First-principles data

| Crystal | Space group | Theory | Result |
|---|---|---|---|
| orthorhombic Co2Pd6Ni | #69 | DFT (PBEsol) | conventional cell volume 479.9 Å³; number of formula units Z 4 |
| rhombohedral Cs2Pb2O3 | #166 | r2SCAN+rVV10 | conventional cell volume (hexagonal axes, Z = 3) 553.8 Å³ |
| monoclinic SrHOBr | #12 | r2SCAN meta-GGA | conventional cell volume (16 atoms) 332.3 Å³ |
| rhombohedral AlIn3PSb3 | #160 | DFT (PBEsol) | conventional cell volume (hexagonal axes) 734.9 Å³; number of atoms in the cell 24; volume per atom 30.62 Å³ |